Simulation summary

With PBEsol, we obtain for trigonal CaLi$_2$As$_2$ (P$\bar{3}$m1, no. 164) a DOS within ~0.2 eV of E$_F$ of 0.548 states/eV per atom, a Drude ħω_p (rms average over x, y and z) of 4.417 eV, a bare in-plane plasma frequency ω$_p$,ab of 5.343 eV, a bare c-axis plasma frequency ω$_p$,c of 1.200 eV, a direction-averaged ρλ of 14.33 10⁻¹⁶ Ω m² and a bulk resistivity × MFP, basal plane of 9.861 10⁻¹⁶ Ω m².

With r2SCAN, we obtain for the 193Ir Mössbauer spectrum of Sc2Ir6C (Fm-3m) a δ(Ir) relative to metallic Ir of 0.13 mm/s.

With r2SCAN, we obtain for Nb3O7F (Cm) a powder SHG coefficient of 6.41 pm/V, a max. d$_{SHG}$ (all polarizations parallel) of 12.5 pm/V and a nonlinear optical Miller delta δ$_M$ of 0.099 pm/V.

With PBEsol+DMFT, we obtain for monoclinic Co$_8$Ni$_2$Pt (C2/m, no. 12) a long-time d-shell moment in the paramagnet (maximum over sites) of 0.998 μB, a largest instantaneous d-shell moment m$_{inst}$ of 1.686 μB and a m*/m$_{band}$ of 2.595.

With r²SCAN+SOC, we obtain for holes in Rh8Zn5B4 (Cmmm) (remark: The undoped crystal's own electrons and holes change the coefficient by 10 μV/K or more up to 10²¹ per cm³ at 300 K, up to 10²¹ at 600 K and up to 10²¹ at 900 K, and the second set's often at heavier doping and lower temperature too. Those values hang on the overlap, and on giving electrons and holes the same relaxation time. r2SCAN can close a real gap) a thermopower S with 1e+18 carriers/cm³ at 600 K of 7 μV K⁻¹, a thermopower S with 1e+19 carriers/cm³ at 600 K of 7 μV K⁻¹, a thermopower S with 1e+20 carriers/cm³ at 600 K of 7 μV K⁻¹ and a thermopower S with 1e+21 carriers/cm³ at 600 K of 5 μV K⁻¹.

With r²SCAN+U shifted to the HSE06 gap, we obtain for triclinic CaCrO$_3$ (P$\bar{1}$, no. 2) a theoretical energy difference ΔE (absorption onset minus band gap) of 0.13 eV, a direct absorption onset at α = 10 μm⁻¹ of 2.51 eV, a direct optical absorption coefficient α at λ = 589 nm of 0.20 per μm and an ideal solar cell efficiency for a 0.5 μm thick absorber with direct absorption only of 18.0 %.

Calculations on the Ti–vacancy pair moving on the Ta sublattice in cubic tantalum monocarbide (Fm$\bar{3}$m, no. 225) (rock-salt) with r2SCAN (remark: The lowest form has the vacancy as far from the guest as the definition allows, so they may repel, and be kept together only by the definition) yield an E$_{mig}$ for 3D diffusion of 5.32 eV and an energy at the top of the highest solute-atom jump of 4.54 eV.

Calculations on valence-band holes in tetragonal indium monotelluride (I4/mcm, no. 140) with HSE06+SOC yield a thermopower S with 1e+18 carriers/cm³ at 600 K of -46 μV K⁻¹, a thermopower S with 1e+19 carriers/cm³ at 600 K of 96 μV K⁻¹ and a thermopower S with 1e+20 carriers/cm³ at 600 K of 92 μV K⁻¹.

Calculations on tetragonal Zr$_4$MoIn$_3$ (P4/mmm, no. 123) with r2SCAN yield a zz component of the Mo electric-field-gradient tensor in its principal axis system of 12.3 ×10²¹ V/m², a η of the EFG at Mo of 0.00, a size of the Mo NMR quadrupolar coupling C$_Q$ of 6.54 MHz and a highest pure quadrupole resonance frequency of molybdenum of 1.96 MHz.

Calculations on α-zinc phosphide with BLYP yield a lattice constant a of 8.308 Å and a c lattice constant of 11.850 Å. In experiments on it, a = 8.097, c = 11.45 Å (tetragonal).

Calculations on Ba2La3Sn4 (P21/c) with r2SCAN yield a Sn 5s orbital occupancy per atom of 1.5, an occupied Sn 5s band centre relative to E$_F$ of -7.00 eV, a Sn 5p orbital occupancy per atom of 3.3 and an occupied Sn 5p band centre relative to E$_F$ of -1.64 eV.

With r2SCAN, we obtain for LaNi2Ga (R-3m) a 5d-projected local density of states at the Fermi level per eV per lanthanum atom of 0.63, a 4f-projected local density of states at the Fermi level per eV per lanthanum atom of 0.094, a 3d-projected local density of states at the Fermi level per eV per nickel atom of 0.50, a 4s-projected local density of states at the Fermi level per eV per gallium atom of 0.024 and a 4p-projected local density of states at the Fermi level per eV per gallium atom of 0.63.